Simulation summary

| compound | space group | case | theory | remark | result |
|---|---|---|---|---|---|
| CdCuAgSiTe4 | I-4 | self-trapped hole polaron | r2SCAN+rVV10 | no self-trapped carrier was found | stabilisation energy of the self-trapped state 0.00 eV |
| RhTiP | P-62m | - | r2SCAN meta-GGA | - | ρλ product along the least favorable axis 37.0 ×10⁻¹⁶ Ω m² |
| Sn6MgLa | P4/mmm | - | r2SCAN meta-GGA | - | L* (CIELAB colour) 91; CIELAB a* -1; b* (CIELAB color) 5; CIELAB chroma 5 |
| Sn6In2Ca | C2/m | - | r2SCAN meta-GGA | - | enthalpy of formation -0.06 eV per atom |
| Ta2AcTlO7 | P4/mmm | - | r2SCAN meta-GGA | - | hole effective mass in the ab plane 1.5 mₑ; hole effective mass along [001] 5.5 mₑ |
| In2CdGeAs4 | I-42m | - | r2SCAN+rVV10 | - | energy above the hull (EAH) 6 meV per atom; cohesive energy 3.11 eV per atom; calculated density 5.59 g/cm³ |
| NbTi2Zr | P4/mmm | - | r2SCAN meta-GGA | The state that began with all its spins parallel has lost its moments, and lies 68 meV per spin above this order in r2SCAN, which is far less than parallel spins do in the model. So its spins don't follow the model, and none of these values can be relied on | T_CW -372 K |
| Sn2CaS3 | I4/mmm | hole transport | r2SCAN + SOC | The undoped crystal's own electrons and holes change the coefficient by 10 μV/K or more up to 10¹⁹ per cm³ at 600 K and up to 10¹⁹ at 900 K, and the second set's often at heavier doping and lower temperature too. Those values hang on the gap, and on giving electrons and holes the same relaxation time. r2SCAN usually makes a gap too narrow. HSE06 gives these bands a gap of 0.47 eV | Seebeck coefficient α for a doping density of 1e+18/cm³ at 900 K 82 μV/K; Seebeck coefficient α for a doping density of 1e+19/cm³ at 900 K 180 μV/K; Seebeck coefficient α for a doping density of 1e+20/cm³ at 900 K 165 μV/K; Seebeck coefficient α for a doping density of 1e+21/cm³ at 900 K 65 μV/K |
| CsTmZnS3 | Cmcm | - | r2SCAN+rVV10 | - | ⟨q_Bader⟩(Cs) 0.83 e; ⟨q_Bader⟩(Tm) 1.98 e; ⟨q_Bader⟩(Zn) 0.86 e; ⟨q_Bader⟩(S) -1.22 e |
| TaInOBr2Cl2 | C2 | - | r2SCAN+rVV10 | - | energy above the hull (EAH) 35 meV per atom; cohesive energy 4.37 eV per atom; calculated density 5.13 g/cm³; ΔH_f (incl. SOC) -1.594 eV per atom |
| SrBi2SnS6 | R3 | - | r2SCAN + SOC | - | spin splitting of the valence band 17 meV; spin-splitting parameter α of the valence band 0.30 eV Å; conduction band spin-splitting energy 640 meV |
| Mn2Zn4K2Si4O15 | Imm2 | - | r2SCAN+U | - | electron effective mass 0.45 mₑ |
| URbI2Br8 | P-1 | - | r2SCAN+rVV10 | - | I 5p-band center vs. VBM (occupied states) -1.41 eV; n(Br 4p) per atom summed over filled states 5.2; Br 4p-band center vs. VBM (occupied states) -1.95 eV |
| Sc4RuBi | C2/c | - | r2SCAN meta-GGA | - | PDOS(E_F) of scandium 3d orbitals per eV per atom of Sc 0.84; PDOS(E_F) of ruthenium 4d orbitals per eV per atom of Ru 0.13; PDOS(E_F) of bismuth 6s orbitals per eV per atom of Bi 0.012; PDOS(E_F) of bismuth 6p orbitals per eV per atom of Bi 0.13 |
| MnF2Cl2 | P2/c | P = 4.5 GPa | PBEsol+DMFT | - | theoretical E_gap 1.44 eV |
| Re4TaC5 | Amm2 | - | r2SCAN meta-GGA | - | calculated density 16.05 g/cm³; energy relative to the most stable decomposition products 176 meV per atom; cohesive energy 7.64 eV per atom; DOS at E_F 0.33 per eV per atom |
| Pt3LaGe | I4mm | - | r2SCAN meta-GGA | - | DOS at E_F 0.52 per eV per atom |
| InMg2AgO4 | P-3m1 | - | r2SCAN meta-GGA | - | elastic shear modulus 44 GPa; Young modulus 118 GPa |
| β-InSe | - | at 300 kelvin | r2SCAN+rVV10 | - | median free path ℓ of the phonons that carry heat 95 nm; median group velocity v_g of the heat carriers 1.6 km/s; κ-weighted median phonon relaxation time 48 ps |
| Ca2AgO6As | Cmc2_1 | - | r2SCAN meta-GGA | - | electron effective mass 2.20 mₑ |
| Pd2KO3 | R-3m | - | r2SCAN + SOC | The undoped crystal's own electrons and holes change the coefficient by 10 μV/K or more up to 10¹⁹ per cm³ at 600 K and up to 10²⁰ at 900 K, and the second set's often at heavier doping and lower temperature too. Those values hang on the gap, and on giving electrons and holes the same relaxation time. r2SCAN usually makes a gap too narrow. HSE06 gives these bands a gap of 1.71 eV | intrinsic S_aa(300 K) 396 μV/K; intrinsic S_aa(600 K) 182 μV/K; intrinsic S_aa(900 K) 136 μV/K; intrinsic Seebeck coefficient along the c axis at 300 K -930 μV/K; intrinsic Seebeck coefficient along the c axis at 600 K -525 μV/K; intrinsic Seebeck coefficient along the c axis at 900 K -374 μV/K |
| AlZnZr4N2 | P-6m2 | - | r2SCAN meta-GGA | - | PDOS(E_F) of zirconium 4d orbitals per eV per atom of Zr 0.55; PDOS(E_F) of zinc 3d orbitals per eV per atom of Zn 0.016; PDOS(E_F) of aluminum 3p orbitals per eV per atom of Al 0.092; PDOS(E_F) of nitrogen 2p orbitals per eV per atom of N 0.038 |
| Ti5CN4 | Immm | - | r2SCAN meta-GGA | - | superconducting gap parameter Δ 1.2 meV; superconducting gap spread 42 %; λ_L 38 nm; ξ 70 nm; Sommerfeld constant γ including the electron-phonon factor (1 + λ) 15 mJ/(K² mol of formula units); density of states at the Fermi level for both spins 0.38 per eV per atom |
| K2Si2O5 | Cc | vacant oxygen site (Va_{O}), under growth conditions most conducive to the defect, on the 4a site at (0.4, 0.08, 0.22) | r2SCAN with HSE06 band edges | further charges may be stable | charge-state +2 formation energy (E_F at the VB maximum) -5.22 eV; charge-state +1 formation energy (E_F at the VB maximum) -1.88 eV; charge-state 0 formation energy (E_F at the VB maximum) 0.75 eV |